Task: estimate the r2SCAN with spin–orbit coupling result for LaMn2Ir3 (space group P6/mmm, #191).
Answer: Mn orbital moment for magnetization along the c axis 0.023 μ_B, orbital moment per La atom (M ∥ a) 0.001 μ_B and orbital moment per Mn atom (M ∥ a) 0.051 μ_B

Q: What does r2SCAN with spin–orbit coupling give for Ni5Pd2Pt2 (space group C2/m)?
A: The m_orb(Pt) for M ∥ b is 0.099 μ_B.

Q: What does r2SCAN with spin–orbit coupling give for VIr2Zn2 (space group Cmmm)?
A: The m_orb(V) for M ∥ b is 0.051 μ_B and the orbital moment per V atom (M ∥ a) is 0.021 μ_B.

Task: estimate the r2SCAN with spin–orbit coupling result for Ti2CrPt (space group P4/mmm, #123).
Answer: Pt orbital moment for magnetization along the c axis -0.010 μ_B, orbital moment per Ti atom (M ∥ a) -0.005 μ_B and orbital moment per Pt atom (M ∥ a) -0.010 μ_B

Q: What does r2SCAN with spin–orbit coupling give for Ti2CrNiIr2Al2 (space group P-4m2, #115)?
A: The orbital moment per Ti atom (M ∥ a) is -0.011 μ_B.

Q: What does r2SCAN with spin–orbit coupling give for TaFeNiIr (space group Pmmm, #47)?
A: The Ir orbital moment for magnetization along the c axis is 0.025 μ_B.

Task: estimate the r2SCAN with spin–orbit coupling result for Sc2MnCu3 (space group P63/mmc).
Answer: orbital moment per Cu atom (M ∥ a) 0.006 μ_B

Task: estimate the r2SCAN with spin–orbit coupling result for CuInCr4Te8 (space group F-43m, #216).
Answer: orbital moment per Cu atom (M ∥ a) 0.003 μ_B and orbital moment per Cr atom (M ∥ a) 0.016 μ_B